DFT results

Boltzmann equation in the hybrid HSE06 gives chalcopyrite BeGeN2 (temperature: 300) a mean lattice thermal conductivity at 300 K by the Boltzmann equation in HSE06 of 82.11 W/(m K), a lattice thermal conductivity in its worst direction at 300 K by the Boltzmann equation in HSE06 of 77.31 W/(m K), a ratio of the best direction's lattice thermal conductivity to the worst's at 300 K by the Boltzmann equation in HSE06 of 1.19, a mean width of the phonons, as a share of their frequency, at 300 K by the Boltzmann equation in HSE06 of 0.22 % and a share of the lattice thermal conductivity that is tunnelling between modes at 300 K by the Boltzmann equation in HSE06 of 0.36 %. Boltzmann equation in the hybrid HSE06 gives Li3As in P63/mmc (temperature: 300) a mean lattice thermal conductivity at 300 K by the Boltzmann equation in HSE06 of 3.38 W/(m K), a lattice thermal conductivity in its worst direction at 300 K by the Boltzmann equation in HSE06 of 3.30 W/(m K), a ratio of the best direction's lattice thermal conductivity to the worst's at 300 K by the Boltzmann equation in HSE06 of 1.04, a mean width of the phonons, as a share of their frequency, at 300 K by the Boltzmann equation in HSE06 of 6.57 % and a share of the lattice thermal conductivity that is tunnelling between modes at 300 K by the Boltzmann equation in HSE06 of 10.47 %. Boltzmann equation in the hybrid HSE06 gives Lu2 O5 Zr1 in C2/c (temperature: 300) a mean lattice thermal conductivity at 300 K by the Boltzmann equation in HSE06 of 5.77 W/(m K), a lattice thermal conductivity in HSE06 at 300 K in the worst direction of 5.54 W/(m K), a ratio of the best direction's lattice thermal conductivity to the worst's at 300 K by the Boltzmann equation in HSE06 of 1.12, a mean width of the phonons, as a share of their frequency, at 300 K by the Boltzmann equation in HSE06 of 2.10 % and a share of the lattice thermal conductivity that is tunnelling between modes at 300 K by the Boltzmann equation in HSE06 of 6.00 %. Boltzmann equation in the hybrid HSE06 gives C9 Ge1 Si8 in I-4m2 (temperature: 300) a mean lattice thermal conductivity at 300 K by the Boltzmann equation in HSE06 of 210.87 W/(m K), a lattice thermal conductivity in its worst direction at 300 K by the Boltzmann equation in HSE06 of 198.20 W/(m K), a ratio of the best direction's lattice thermal conductivity to the worst's at 300 K by the Boltzmann equation in HSE06 of 1.19 and a mean width of the phonons, as a share of their frequency, at 300 K by the Boltzmann equation in HSE06 of 0.14 %. Boltzmann equation in the hybrid HSE06 predicts that Al1 Cu1 Hg2 S4 in I-4 (temperature: 300) has a mean lattice thermal conductivity at 300 K by the Boltzmann equation in HSE06 of 1.31 W/(m K), a lattice thermal conductivity in its worst direction at 300 K by the Boltzmann equation in HSE06 of 1.29 W/(m K), a ratio of the best direction's lattice thermal conductivity to the worst's at 300 K by the Boltzmann equation in HSE06 of 1.02, a mean width of the phonons, as a share of their frequency, at 300 K by the Boltzmann equation in HSE06 of 4.54 % and a share of the lattice thermal conductivity that is tunnelling between modes at 300 K by the Boltzmann equation in HSE06 of 8.83 %. Boltzmann equation in the hybrid HSE06 predicts that zircon-type tantalum orthoborate (temperature: 300) has a mean lattice thermal conductivity at 300 K by the Boltzmann equation in HSE06 of 48.48 W/(m K), a lattice thermal conductivity in its worst direction at 300 K by the Boltzmann equation in HSE06 of 44.77 W/(m K), a ratio of the best direction's lattice thermal conductivity to the worst's at 300 K by the Boltzmann equation in HSE06 of 1.25, a mean width of the phonons, as a share of their frequency, at 300 K by the Boltzmann equation in HSE06 of 0.62 % and a share of the lattice thermal conductivity that is tunnelling between modes at 300 K by the Boltzmann equation in HSE06 of 0.94 %. Boltzmann equation in the hybrid HSE06 predicts that orthorhombic calcium metagermanate perovskite (temperature: 300) has a mean lattice thermal conductivity at 300 K by the Boltzmann equation in HSE06 of 8.86 W/(m K), a lattice thermal conductivity in its worst direction at 300 K by the Boltzmann equation in HSE06 of 8.41 W/(m K), a ratio of the best direction's lattice thermal conductivity to the worst's at 300 K by the Boltzmann equation in HSE06 of 1.12, a mean width of the phonons, as a share of their frequency, in HSE06 at 300 K of 2.1 % and a share of the lattice thermal conductivity that is tunnelling between modes at 300 K by the Boltzmann equation in HSE06 of 9.50 %.